| formula | space group | theory | magnetic moment [μB per formula unit] |
|---|---|---|---|
| Ti4CuGa7Al4 | Immm | r²SCAN | 0.00 |